Within HSE, an interstitial nickel atom (Ni_i) in melt-quenched amorphous yttrium-oxygen (40 at.% Y and 60 at.% O) (mean over sites) (remark: this method failed its lab check; a learned potential made the glass; only 1 of 5 sites gave a value) is found to have an effective correlation energy U (charge +3) of 1.15 eV.
Tellurium substituting for gallium (Te_Ga) in melt-quenched amorphous indium-gallium-zinc-oxygen (14.3 at.% In, 14.3 at.% Ga, 14.3 at.% Zn and 57.1 at.% O) (mean over sites) was studied in HSE (remark: this method failed its lab check; a learned potential made the glass), where its effective correlation energy U (charge +2) equals -0.88 eV.
Fluorine substituting for oxygen (F_O) in melt-quenched amorphous zirconium-aluminum-oxygen (18.2 at.% Zr, 18.2 at.% Al and 63.6 at.% O) (mean over sites) was studied in HSE (remark: this method failed its lab check; a learned potential made the glass; only 1 of 6 sites gave a value), where its effective correlation energy U (charge 0) equals 0.78 eV.